Calculated properties

r2SCAN gives beta-B$_2$O$_3$ a unit-cell volume (Z = 4) of 149.0 Å³.

r2SCAN predicts that O$_3$Yb$_2$ in #167 has a unit cell volume (hexagonal axes, Z = 6) of 412.8 Å³ and a volume per atom of 13.76 Å³.

r2SCAN gives S$_2$ScY in #123 a cell volume of 78.40 Å³, a number of atoms in the cell of 4 and a volume per atom of 19.60 Å³.

r2SCAN predicts that Ba$_8$Hf$_3$O$_{24}$Ta$_4$ in #139 has a cell volume (Z = 2) of 1136 Å³.

r2SCAN+rVV10 predicts that Cd2TeSe in P-4m2 has a unit cell volume of 125.6 Å³ and a number of formula units Z of 1.

HSE06+D3(BJ) gives BiIn$_4$Sb$_3$ in #107 a unit-cell volume (16 atoms) of 431.6 Å³.

r2SCAN predicts that KCuHfSe2S in Cmcm has a unit cell volume of 548.2 Å³ and a number of atoms in the cell of 24.

r2SCAN+rVV10 gives CsN$_{12}$Zr$_9$ in #12 a unit cell volume (44 atoms) of 711.5 Å³.

HSE06 predicts that Li3NbO4 in I-42m has a conventional cell volume of 181.9 Å³, a number of atoms in the cell of 16 and a volume per atom of 11.37 Å³.

PET-OMat-S (machine-learned potential) gives AsBi$_3$GaIn$_3$ in #160 a unit-cell volume (hexagonal axes) of 862.8 Å³ and a number of atoms in the cell of 24.

WC gives K2PbCl4 in C2/m a cell volume V (Z = 2) of 431.2 Å³.

r2SCAN gives GeSc$_6$ in #57 a unit cell volume of 669.5 Å³, a number of formula units Z of 4 and a volume per atom of 23.91 Å³.